[r2SCAN meta-GGA] NbFe2Au7 (P4/nmm) (remark: the magnetic order is undecided): maximum on-site magnetic moment = 2.77 μB, saturation magnetization = 0.36 T, absolute spin polarisation at the Fermi level = 12 %, ferromagnetic stabilization energy relative to the lowest competing magnetic order = 1 meV per magnetic atom
[r2SCAN meta-GGA] hexagonal Ni5Th (P6/mmm): maximum on-site magnetic moment = 0.40 μB, saturation magnetization = 0.19 T, absolute spin polarisation at the Fermi level = 49 %, ferromagnetic stabilization energy relative to the lowest competing magnetic order = 16 meV per magnetic atom
[r2SCAN+rVV10] monoclinic SnHfCuO5 (P21): maximum on-site magnetic moment = 0.60 μB, saturation magnetization = 0.00 T, ferromagnetic stabilization energy relative to the lowest competing magnetic order = -33 meV per magnetic atom
[r2SCAN meta-GGA] rhombohedral GaFe8Hf3 (R3m): maximum on-site magnetic moment = 2.43 μB, saturation magnetization = 1.06 T, absolute spin polarisation at the Fermi level = 13 %, ferromagnetic stabilization energy relative to the lowest competing magnetic order = 29 meV per magnetic atom
[r2SCAN meta-GGA] monoclinic ZnVC (C2/m) (remark: the magnetic order is undecided): maximum on-site magnetic moment = 0.14 μB, saturation magnetization = 0.00 T, absolute spin polarisation at the Fermi level = 0.00 %, ferromagnetic stabilization energy relative to the lowest competing magnetic order = 0.0 meV per magnetic atom
[r2SCAN meta-GGA] La5NiPb3 (P63/mcm) (remark: the magnetic order is undecided): maximum on-site magnetic moment = 0.06 μB, saturation magnetization = 0.03 T, ferromagnetic stabilization energy relative to the lowest competing magnetic order = 3 meV per magnetic atom
[r2SCAN meta-GGA] Mn3Fe20B6 (Fm-3m): maximum on-site magnetic moment = 3.84 μB, saturation magnetization = 1.63 T, absolute spin polarisation at the Fermi level = 21 %, ferromagnetic stabilization energy relative to the lowest competing magnetic order = -18 meV per magnetic atom
[r2SCAN+U] monoclinic BaCo2(PO4)2·H2O (C2): maximum on-site magnetic moment = 2.60 μB, saturation magnetization = 0.00 T, ferromagnetic stabilization energy relative to the lowest competing magnetic order = -7 meV per magnetic atom